Computed values

[r²SCAN] Gd2MgGe2 [P4/mbm, no. 127]: quadrupole coupling size (Mg) = 1.25 MHz, highest NQR line (Mg) = 0.374 MHz, field gradient Vzz (Ge) = 9.67 ×10²¹ V/m², field gradient's asymmetry (Ge) = 0.96, quadrupole coupling size (Ge) = 45.8 MHz, highest NQR line (Ge) = 7.03 MHz
[a dielectric-dependent hybrid with spin–orbit coupling] Sr0.5Pb0.5Hf0.5Sn0.5O3/SrHfxTi1−xO3 (x = 0.5) heterostructure (substrate: Sr0.5Pb0.5Hf0.5Sn0.5O3(001)) (remark: this method failed a lab check: barrier for electrons): electron barrier from the first layer into the second = -0.650 eV
[r²SCAN] Zr2TiAuC [P4/mmm, no. 123]: plasma frequency = 2.96 eV, rms Fermi velocity = 3.80 ×10⁵ m/s, resistivity times mean free path = 22.9 ×10⁻¹⁶ Ω m², lowest plasma frequency = 2.84 eV, highest plasma frequency = 3.01 eV, resistivity times mean free path along best axis = 21.3 ×10⁻¹⁶ Ω m²
[r2SCAN+rVV10] CsCuInCl6 [C2, no. 5]: formation energy = -1.4 eV/atom
[optB86b-vdW] IrRhZnGa [F-43m, no. 216]: lowest optical phonon at the zone centre (negative if imaginary) = 158.6 cm⁻¹
[r²SCAN] CoSn4Bi [C2/c, no. 15]: magnetisation = 0.048 T, spin polarisation at Fermi level = -13 %
[OFR2] D03-ordered triiron aluminide: magnetic moment = 1.5 μB/atom [measured: saturation moment per atom = 1.3 μB]
[r²SCAN] NdAuPb [P6_3/mmc, no. 194]: mean Bader charge (Nd) = 1.57 e, mean Bader charge (Au) = -1.05 e, mean Bader charge (Pb) = -0.52 e
[r²SCAN] BaBe(PO4)F [Cc, no. 9]: electron density of states mass = 0.49 m_e, effective density of conduction states at 300 K = 8.7e+18 per cm³, distance to the next conduction band = 0.62 eV, hole mass = 11 m_e, hole density of states mass = 21 m_e, effective density of valence states at 300 K = 2.4e+21 per cm³
[r²SCAN] Ti2NiRu [P4/mmm, no. 123]: mean interband ε2 from 800 to 2500 nm = 39
[HSE] LiTaOsSi [F-43m, no. 216]: theoretical least direct gap = 2.32 eV, theoretical band gap with spin-orbit coupling = 0.97 eV, theoretical least direct gap with spin-orbit coupling = 2.08 eV
[r2SCAN+U] Co3FeO8 [Cc, no. 9]: shear modulus = 69.4 GPa, Young's modulus = 177 GPa, Poisson ratio = 0.28, density = 5.09 g/cm³, hydrostatic bulk modulus = 127 GPa, universal anisotropy index = 0.54